YRh2Sn (space group I4/mmm) was studied in PET-OMAD-S (machine-learned potential), where its cell volume (8 atoms) equals 140.6 Å³.

In4Al2Sb3As3 (space group P3m1, no. 156) was studied in r2SCAN, where its unit cell volume equals 357.9 Å³, its number of formula units Z equals 1 and its volume per atom equals 29.82 Å³.

argutite (germania) was studied in SevenNet-l3i5 (machine-learned potential), where its unit cell volume (Z = 2) equals 58.38 Å³.

C53O (space group F-43m, no. 216) was studied in HSE06, where its volume of the conventional unit cell (Z = 4) equals 1218 Å³.

Within HSE06, VCu3 (space group P63/mmc) (remark: not the ground state) is found to have a unit-cell volume (8 atoms) of 105.7 Å³.

Within SevenNet-0 (machine-learned potential), NiPtCo (space group P3m1) (remark: not the ground state) is found to have a unit cell volume of 38.17 Å³ and a number of formula units Z of 1.

Al7P4As3 (space group R3m, no. 160) was studied in PBEsol, where its unit cell volume (hexagonal axes, Z = 3) equals 902.6 Å³.

Within r2SCAN, La3Mn2Si2N3 (space group I4/mmm, no. 139) is found to have a cell volume V of 333.8 Å³ and a number of formula units Z of 2.

La2Ag3InGa4 (space group P-4m2, no. 115) was studied in r2SCAN, where its unit cell volume (Z = 1) equals 216.2 Å³.

Rh2NiAl (space group Fm-3m) was studied in PBEsol, where its unit cell volume equals 203.5 Å³ and its number of atoms in the cell equals 16.

ZnCdRh4O8 (space group F-43m, no. 216) was studied in PBEsol, where its unit cell volume (56 atoms) equals 645.3 Å³ and its volume per atom equals 11.52 Å³.

Within PET-OMAD-S (machine-learned potential), Mo4ZnGeC2 (space group P-6m2, no. 187) is found to have a unit-cell volume (Z = 1) of 104.2 Å³.

Within PET-OMat-S (machine-learned potential), In3AlAs3P (space group R3m) is found to have a conventional cell volume (hexagonal axes) of 653.2 Å³, a number of formula units Z of 3 and a volume per atom of 27.22 Å³.

Within PBEsol, CsCdAlP2 (space group C2/m) is found to have a unit-cell volume of 551.5 Å³ and a number of formula units Z of 4.

Within HSE06, GaSiP (space group Cm, no. 8) is found to have a cell volume V (Z = 4) of 243.7 Å³.

Ba2Sr6Ca (space group C2/m, no. 12) was studied in PBEsol, where its unit cell volume equals 939.7 Å³ and its number of formula units Z equals 2.

Within LDA, GaScN2 (space group P-4m2, no. 115) is found to have a volume of the unit cell (4 atoms) of 50.19 Å³.

Within SevenNet-0 (machine-learned potential), Sr2BiTaO6 (space group Pmm2, no. 25) is found to have a volume of the unit cell of 174.6 Å³ and a number of formula units Z of 1.

Ba4NiAsO8 (space group Cmmm, no. 65) was studied in SevenNet-0 (machine-learned potential), where its unit cell volume (Z = 2) equals 441.2 Å³ and its volume per atom equals 15.76 Å³.

Within PET-OMat-S (machine-learned potential), RuCoIrSi6 (space group Imm2, no. 44) is found to have a cell volume V of 257.1 Å³ and a number of formula units Z of 2.

Within PET-OMat-S (machine-learned potential), Mg2HgZnTe4 (space group R3m, no. 160) is found to have a volume of the conventional unit cell (hexagonal axes) of 811.9 Å³ and a number of atoms in the cell of 24.

Within PBEsol, HfN (space group F-43m) is found to have a unit cell volume of 116.1 Å³ and a number of formula units Z of 4.

Within PBE, rock-salt ytterbium monoselenide is found to have a volume of the unit cell of 201.6 Å³ and a number of formula units Z of 4.

Si2CGe (space group R3m, no. 160) was studied in PBE, where its cell volume V (hexagonal axes, 12 atoms) equals 194.8 Å³ and its volume per atom equals 16.23 Å³.